compound, space group, case, method, remark, most negative thermodynamically stable charge state [e]
sinoite (disilicon dinitride oxide), -, P_Si-H_i complex, HSE, some electrons of P_Si–H_i(-4) may be the host's own; P_Si–H_i(-4) may not be converged; the host may rearrange around P_Si–H_i(-4); shallow levels aren't counted, -4
C, Fd-3m, Sn on C's site next to interstitial C, HSE, Sn_C–C_i(-2) may not be converged; shallow levels aren't counted, -2
β-silicon nitride, -, B_Si-O_i complex, HSE, the host may rearrange around B_Si–O_i(-3); B_Si–O_i can rearrange into a lower defect; shallow levels aren't counted, -3
IGZO (InGaZnO4), #10, "v_O-v_O complex, chemically ordered alloy", HSE, shallow levels aren't counted, 0
4H-silicon carbide, -, Si_C-C_i complex, HSE, shallow levels aren't counted, 0
m-zirconia, -, point defect Mg_Zr, HSE, shallow levels aren't counted, -2
tetragonal rutile tin dioxide, -, N_O-v_O complex, HSE, shallow levels aren't counted, 1